At the r2SCAN meta-GGA level, hexagonal Zr4SiC2P (P-6m2, No. 187) shows an energy above hull (E_hull) of 98 meV per atom, a cohesive energy of 6.79 eV atom⁻¹, a DOS at EF of 0.34 per eV per atom, a band-structure Sommerfeld coefficient γ_band of 6.48 mJ/(mol K²) and a theoretical density of 5.79 g/cm3.
According to r2SCAN meta-GGA, cubic BaSrMgAg (F-43m, No. 216) has an energy above hull (E_hull) of 107 meV per atom, a cohesive energy of 2.18 eV atom⁻¹, a DOS at EF of 0.91 per eV per atom, a band-structure Sommerfeld coefficient γ_band of 8.60 mJ/(mol K²) and a theoretical density of 4.18 g/cm3.